Formula & Space group & Theory & Unit cell volume [Å³] & Number of atoms in the cell \\
\hline
tetragonal RuSe2 (ruthenium diselenide) & P42/mnm & WC & 122.3 & 6 \\